Q: What does r2SCAN+rVV10 give for Nb$_{2}$Cs$_{3}$Cl$_{9}$ in P6$_{3}$/mmc?
A: The rms displacement along one axis at 298 K (Cs) is 0.154 Å, the rms displacement along one axis at 298 K (Nb) is 0.115 Å and the rms displacement along one axis at 298 K (Cl) is 0.146 Å.

Task: estimate the DFT (r2SCAN) result for the (100) orthorhombic W$_{3}$Y$_{2}$O$_{12}$ surface in Pbcn.
Answer: surface energy 0.40 J/m²

Q: What does r2SCAN with HSE06 band edges give for a cadmium vacancy (VCd) in ZnCd$_{2}$MgO$_{4}$ in Imma (4a site at x = 0, y = 0, z = 0, growth conditions giving the lowest defect formation energy)?
A: The formation energy with Fermi level at valence band top (charge +2) is 2.56 eV, the formation energy with Fermi level at valence band top (charge -1) is 3.47 eV and the formation energy with Fermi level at valence band top (charge -2) is 4.02 eV.

Q: What does hybrid DFT (HSE06) give for CuY$_{3}$O$_{6}$ in P$\bar{1}$?
A: The electronic permittivity is 4.51, the refractive index is 2.12, the birefringence is 0.371, the reflectance below the gap is 0.129 and the electronic polarisability is 16.6 Å³ per formula unit.